crystal; symmetry; system; method; remark; result; measured
SrCa2TeO6; R-3; -; HSE06 hybrid DFT; -; "calculated smallest direct band-gap energy Eg,dir 5.64 eV; calculated fundamental gap including spin–orbit effects 5.22 eV; calculated minimum direct band gap with spin-orbit coupling 5.64 eV"; -
As2TeSe2; C2/m; (40-1) surface; r2SCAN+rVV10; -; surface energy 0.3 J/m²; -
MoN2F4; P-1; at 4 GPa; r2SCAN+rVV10; -; "maximum first-shell N–neighbour separation r_max 1.093 Å; volume change -15.85 %"; -
NiAl(110) deposited on Ca-terminated orthorhombic perovskite-structured CaSnO3(010); -; -; r2SCAN+rVV10 with HSE06 band edges; -; electron injection barrier 0.24 eV; -
Nb4ZnGe; P4/mcc; -; r2SCAN meta-GGA; -; "electron occupation of the 4p subshell per germanium atom 2.9; occupied Ge 4p band centre relative to EF -3.83 eV"; -
TbPdGa; Pnma; -; r2SCAN meta-GGA; 4f moments left out; net magnetic moment μ 0.0 Bohr magnetons per atom; -
CaY2Ag2; P4/mbm; -; r2SCAN meta-GGA; elastically unstable; theoretical density 5.34 g/cm^3; -
Li2BaGeTeS3; Cm; -; r2SCAN+rVV10 shifted to the HSE06 gap; -; "refractive index at 589 nm for light polarized along b 2.35; refractive index at 589 nm for light polarized at 18° to a 2.38; refractive index at 589 nm at 57° to the c axis 2.48"; -
Zr2RuGa8; P4/mmm; -; r2SCAN meta-GGA; -; "unscreened Drude plasma frequency ħω_p 5.34 eV; lowest of the three principal unscreened plasma energies 4.62 eV; lowest-energy plasmon 15.26 eV; localised surface plasmon Q factor (−ε1/ε2) for 633 nm light 0.02; absorptance averaged over the solar spectrum in the opaque limit 39 %; visible light transmission (VLT) through a 10 nm film 24 %"; -
FeCuO3; R-3; -; r2SCAN meta-GGA; -; net magnetic moment μ 0.0 Bohr magnetons per atom; -
YTiO3; Cc; at 300 K; r2SCAN+U; -; "intragrain lattice thermal conductivity along a for a grain size of 100 nm 3.0 W/(m·K); grain-interior phonon thermal conductivity parallel to b at 100 nm grain size 2.8 W/(m·K); κL along c in a single 100 nm grain 4.1 W/(m·K)"; -
CdGaON; Pca21; Cs on Cd's site; r2SCAN, against HSE06's band edges; -; "donor energy level below the bottom of the conduction band 1.54 eV; acceptor transition level relative to the valence band maximum 1.30 eV; distance of the deepest charge transition level from the closer band edge 0.35 eV; peak emission energy Eem of the defect 0.79 eV; classical barrier for nonradiative carrier capture 0.30 eV"; -
rock-salt KI; -; -; revPBE+D3; -; "single-crystal elastic constant C33 32.7 GPa; single-crystal elastic constant C44 2.9 GPa; single-crystal elastic constant C66 2.9 GPa"; C44 = 3.7 GPa (295 K)
BaHoAuTe3; Cmcm; -; r2SCAN+rVV10; 4f levels left out; "hull distance 0.0 meV per atom; theoretical density 7.79 g/cm^3; formation energy with SOC -1.426 eV atom⁻¹"; -
Ga3N2P; Imm2; (100) surface, 10.2 Å film; r2SCAN+D3(BJ); -; calculated smallest direct gap 2.041 eV; -
Ga2NSb; Pmc21; at 4 GPa; r2SCAN meta-GGA; -; frequency of the lowest Γ-point optical mode (negative values denote imaginary frequencies) 34.61 cm-1; -
brannerite-type MgV2O6; C2/m; -; PBE0; it relaxed far from the starting structure; calculated smallest direct band-gap energy Eg,dir 5.24 eV; -
Y4HfIn5; P4/mmm; -; r2SCAN meta-GGA; -; calculated energy gap 0.0 eV; -
ZrNi4Ag; F-43m; -; r2SCAN meta-GGA; -; incompressibility 189 GPa; -
Ca4GeP4; P42/nmc; Ge_{Ca} defect; r2SCAN with HSE06 band edges; further charges may be stable; "E(+2/0) - E_VBM 0.45 eV; E_CBM - E(+2/0) 0.35 eV"; -
MoCo2Ru; P4/mmm; -; r2SCAN meta-GGA; With all its spins parallel, the crystal lies 36 meV per spin above this order in r2SCAN, which is far less than in the model. So its spins don't follow the model, and none of these values can be relied on; avg. spin mag. moment per Co (own + induced) 1.05 μ_B; -
MgCl2/ZrSe3 heterobilayer; -; -; r2SCAN+rVV10 with HSE06 band edges; this method failed a lab check: barrier for holes; valence band offset (bottom layer relative to the top layer) 3.43 eV; -
Mg3CdGe8; R-3m; -; HISS; -; volume per atom 21 Å³/atom; -
1L-PdSe2/As(0001); -; -; r2SCAN+rVV10; -; "Wad (unrelaxed) 0.304 J/m²; vertical separation dz at the interface 3.007 Å; work function Φ of the contact 4.552 eV; shift of the vacuum level caused by the 2D overlayer 0.075 eV"; -